SrNiSn4 [Cmcm] by r²SCAN -> volume of the unit cell (24 atoms) 590.2 Å³, volume per atom 24.59 Å³
Na4Mg4CoBi3 [#12] by r²SCAN -> unit cell volume 1334 Å³, number of formula units Z 4
Heusler TaNi2Al by r²SCAN -> cell volume (16 atoms) 209.1 Å³
RhSi3As2 [#1] by r²SCAN -> unit cell volume 216.1 Å³, number of formula units Z 2, volume per atom 18.01 Å³
BaMo2O6 [#19] by r²SCAN -> conventional cell volume (Z = 4) 501.5 Å³
Zn7CuO8 [#123] by r2SCAN+rVV10 -> unit cell volume (Z = 1) 153.2 Å³, volume per atom 9.575 Å³
MgZrF6 [Fm-3m] by GGA-PBEsol -> cell volume 510.0 Å³, number of atoms in the cell 32
zirconium monotelluride [#109] by GGA-PBEsol -> cell volume (8 atoms) 186.3 Å³
SrBaZr2O6 [P4/mmm] by rigid-ion Morse (force field) -> unit cell volume 145.8 Å³, number of formula units Z 1, volume per atom 14.58 Å³
Be2Mg3Se2Te3 [#160] by r²SCAN -> unit cell volume (hexagonal axes) 791.7 Å³, number of atoms in the cell 30
InGa3AsBi3 [#160] by PET-OMAD-S (machine-learned potential) -> cell volume V (hexagonal axes, 24 atoms) 739.7 Å³
wurtzite zinc monoselenide by PET-OMat-S (machine-learned potential) -> cell volume 94.59 Å³, number of atoms in the cell 4
AlB2-type TiB2 [P6/mmm] by PBE0 -> unit cell volume (Z = 1) 25.14 Å³
In4As3S [#121] by r2SCAN+rVV10 -> cell volume 458.1 Å³, number of atoms in the cell 16
Na4GaBr5 [#87] by HSE -> cell volume (20 atoms) 560.5 Å³
AuCuSn8 [C222] by optB88-vdW -> unit-cell volume 510.8 Å³, number of formula units Z 2
Ca2PtIn [#225] by r²SCAN -> cell volume V 382.7 Å³, number of formula units Z 4
FeCo3Pd3 [#44] by GGA-PBEsol -> unit-cell volume 175.4 Å³, number of formula units Z 2
IrPtNiAl3 [P4mm] by LDA -> cell volume V (6 atoms) 77.04 Å³
Hf3Zr3GaBi2 [#189] by LDA -> unit-cell volume (Z = 1) 191.6 Å³, volume per atom 21.29 Å³
Zr4FeNiAs2 [#6] by HSE -> volume of the unit cell 140.1 Å³, number of atoms in the cell 8
K5LiSbAs [#160] by PET-OMat-S (machine-learned potential) -> unit cell volume (hexagonal axes) 867.5 Å³, number of atoms in the cell 24
silicon(IV) oxide [#19] by PBE+D3 -> conventional cell volume (Z = 8) 306.0 Å³, volume per atom 12.75 Å³
Cu3ZrO5 [P-1] by r2SCAN+U -> unit cell volume 196.4 Å³, number of atoms in the cell 18
CaGa2 [#194] by PET-OMat-S (machine-learned potential) -> cell volume 129.4 Å³, number of atoms in the cell 6
CsTcF6 [Fm-3m] by GGA-PBEsol -> volume of the conventional unit cell 910.3 Å³, number of atoms in the cell 32
Li2ScTaRh4 [#166] by GGA-PBE -> volume of the unit cell (hexagonal axes) 351.3 Å³, number of atoms in the cell 24
Ca3BeN2O [P4/mmm] by LAK -> volume of the conventional unit cell (Z = 1) 101.9 Å³
AgPtNiZn [#119] by r²SCAN -> cell volume V 112.3 Å³, number of atoms in the cell 8
Cs4Ag2TaNbSe8 [#22] by N12 -> unit cell volume 2305 Å³, number of formula units Z 4
ZnPb4S4Se [R3m] by PET-OMAD-S (machine-learned potential) -> volume of the unit cell (hexagonal axes, 30 atoms) 721.2 Å³
Er6NiAl5O18 [#2] by r²SCAN -> conventional cell volume (60 atoms) 604.2 Å³